* BaAg2Au in R-3m: r²SCAN maximum ρλ over the transport axes 34.6 ×10⁻¹⁶ Ω m²
* TaNbMo4 in Cmmm: r²SCAN maximum ρλ over the transport axes 10.6 ×10⁻¹⁶ Ω m²
* Ba2AgZrTe5 in Cmc21: r²SCAN+rVV10 maximum ρλ over the transport axes 174 ×10⁻¹⁶ Ω m²
* Sc2CuZn5 in Cmcm: r²SCAN maximum ρλ over the transport axes 20.3 ×10⁻¹⁶ Ω m²
* Mo5Pt3 in Cmmm: r²SCAN maximum ρλ over the transport axes 13.9 ×10⁻¹⁶ Ω m²
* Nb4RuPt3 in Pmmm: r²SCAN maximum ρλ over the transport axes 8.82 ×10⁻¹⁶ Ω m²
* Hf4NiCuP2 in Pm: r²SCAN maximum ρλ over the transport axes 41.1 ×10⁻¹⁶ Ω m²
* RbGdCuTe3 in Cmcm: r²SCAN+rVV10 maximum ρλ over the transport axes 136 ×10⁻¹⁶ Ω m², charge-current spin polarization P_j 21 %